DFT results

1. monoclinic Hg₆SSe₅ (Cm, monoclinic): PET-OMAD-S (machine-learned potential) unit cell volume (24 atoms) 677.0 Å³
2. tetragonal RuNiGe₂ (P4/mmm, tetragonal): PBE conventional cell volume 54.15 Å³, number of atoms in the cell 4
3. rock-salt KBr (Fm-3m): r²SCAN volume of the conventional unit cell (8 atoms) 288.6 Å³
4. tetragonal Cu₅Si₂ (P4̄2c, tetragonal): r²SCAN cell volume 343.8 Å³, number of atoms in the cell 28
5. monoclinic AgAu₅Sn₂ (Pm, monoclinic): MACE-MPA-0 (machine-learned potential) (remark: doubtful: it relaxed to a cell whose proportions differ from the given one's by over 8%) cell volume V (8 atoms) 158.4 Å³
6. W4S7Se (Cm): r2SCAN+D3(BJ) volume of the unit cell 439.1 Å³, number of formula units Z 2, volume per atom 18.30 Å³
7. Cd4TeSe2S (P-42m): PBEsol unit-cell volume (8 atoms) 229.9 Å³, volume per atom 28.74 Å³
8. monoclinic HfTi₃O₈ (Cm, monoclinic): r²SCAN unit-cell volume 289.5 Å³, number of formula units Z 2, volume per atom 12.06 Å³
9. monoclinic Y₃Te₄ (C2/m, monoclinic): r2SCAN+rVV10 unit-cell volume 1822 Å³, number of atoms in the cell 56
10. monoclinic BiSnGeO₅ (P2₁, monoclinic): r2SCAN+rVV10 unit-cell volume (32 atoms) 467.5 Å³, volume per atom 14.61 Å³
11. rhombohedral PdAu₂AgIn₂ (R3m, rhombohedral): PBEsol cell volume (hexagonal axes, Z = 3) 373.6 Å³
12. monoclinic SrCo₂Br₆ (C2/c, monoclinic): r2SCAN+U+rVV10 unit-cell volume 1096 Å³, number of formula units Z 4
13. orthorhombic GdPd (Cmcm, orthorhombic): PBEsol unit cell volume (Z = 4) 176.5 Å³
14. orthorhombic GeB₄O₈ (Ccce, orthorhombic): r2SCAN+rVV10 volume of the unit cell 664.6 Å³, number of atoms in the cell 52, volume per atom 12.78 Å³
15. Hf2Co (I4/mcm): PET-OMat-S (machine-learned potential) cell volume (12 atoms) 215.4 Å³
16. tetragonal Ti₁₀NiSb₅ (I422, tetragonal): r²SCAN cell volume V 568.3 Å³, number of formula units Z 2
17. triclinic AuTaF₈ (P1̄, triclinic): r2SCAN+rVV10 cell volume (20 atoms) 272.2 Å³, volume per atom 13.61 Å³
18. orthorhombic SnGe (Pmma, orthorhombic): PBEsol unit-cell volume (4 atoms) 114.3 Å³
19. Cu2O3 (Fdd2): WC unit-cell volume (Z = 8) 381.8 Å³
20. trigonal NaLiZrF₆ (P312, trigonal): OFR2 conventional cell volume 110.0 Å³, number of atoms in the cell 9
21. hexagonal Rb₄CuPBr₃ (P6̄m2, hexagonal): PBE cell volume V 379.9 Å³, number of atoms in the cell 9, volume per atom 42.21 Å³
22. PbSiGe2 (P3m1): PBEsol cell volume V 207.5 Å³, number of atoms in the cell 8
23. orthorhombic TaNbS₅ (Pmm2, orthorhombic): PBEsol (remark: doubtful: it relaxed to a cell whose proportions differ from the given one's by over 8%) unit cell volume (14 atoms) 374.8 Å³, volume per atom 26.77 Å³
24. monoclinic ZnGaSnAs₃ (Cm, monoclinic): r2SCAN+rVV10 volume of the conventional unit cell 289.7 Å³, number of formula units Z 2
25. tetragonal BaSrHfNbO₆ (P4₂/mmc, tetragonal): PBE cell volume 281.2 Å³, number of formula units Z 2, volume per atom 14.06 Å³
26. Sc2LaAl9 (R-3m): PET-OMat-S (machine-learned potential) cell volume V (hexagonal axes, Z = 3) 685.5 Å³, volume per atom 19.04 Å³
27. trigonal CuMnRhO₆ (P3̄1c, trigonal): r²SCAN unit cell volume (Z = 2) 175.3 Å³, volume per atom 9.740 Å³
28. tetragonal Sr₂NbPbO₆ (P4/mmm, tetragonal): PBEsol unit-cell volume (10 atoms) 145.8 Å³, volume per atom 14.58 Å³
29. rhombohedral HoBe₃As₃ (R3̄, rhombohedral): r²SCAN unit cell volume (hexagonal axes, Z = 6) 744.2 Å³
30. V2O5 (Fdd2): r2SCAN+U unit cell volume 1016 Å³, number of atoms in the cell 56, volume per atom 18.15 Å³
31. monoclinic Ca₈AgSn₂ (C2/m, monoclinic): r²SCAN cell volume V 716.1 Å³, number of formula units Z 2
32. trigonal BeZn₅S₄Se₂ (P3m1, trigonal): r²SCAN conventional cell volume 236.3 Å³, number of atoms in the cell 12, volume per atom 19.69 Å³